First-principles data

Formula & Symmetry & System & Functional & Remark & Surface energy γ [J/m2] \\
\hline
K2SnBi & Pbcm & (230) surface & r²SCAN & perhaps lowered by a distortion & 0.34 \\
(100)-oriented Mn$_2$FeRu surface & P4/mmm & - & r²SCAN & - & 2.27 \\